Crystal; Space group; Method; Remark; Result
Ba2Zn3In; Fmmm; r²SCAN; -; "principal component of the electric field gradient at the indium site 4.34 ×10²¹ V/m²; In quadrupolar asymmetry parameter η_Q 0.44; absolute value of the nuclear quadrupole coupling constant of indium 81.0 MHz; highest In NQR frequency 13.3 MHz"
strontium ruthenium oxide (SrRuO4); I41/a; r²SCAN; -; "mean Bader atomic volume of strontium 16.4 Å³; mean Bader atomic volume of ruthenium 11.4 Å³; mean Bader atomic volume of oxygen 14.9 Å³"
PdAg2F3Br; Amm2; SevenNet-l3i5 (machine-learned potential); without LO-TO splitting; highest phonon wavenumber at q = 0 (without LO–TO splitting) 450 1/cm
indium aluminum phosphide (In3AlP4); P-43m; r2SCAN+rVV10; -; enthalpy of formation -0.44 eV atom⁻¹
Y6SiS5; C2/m; r²SCAN; metallic, and in good metals electrons carry most of the heat; "bulk/shear modulus ratio 1.61; longitudinal sound velocity 6.02 km/s; S-wave velocity V_S 3.51 km/s; average sound velocity 3.89 km/s; Debye temperature θ_D 414 K; minimum lattice thermal conductivity κ_min 0.93 W m⁻¹ K⁻¹"
alpha-Ti2Se; -; r²SCAN; -; "modulus of rigidity (G) 76.2 GPa; elastic modulus 192 GPa; Poisson's ratio (μ) 0.26; ρ 5.96 g/cm³; bulk modulus (K) 133 GPa; A^U 0.19"
LaNb2Os2; I4/mmm; r2SCAN+rVV10; -; K_0 171 GPa
In6SbO12; R-3; r²SCAN; -; net μ_spin (SOC) 1.00 μB per formula unit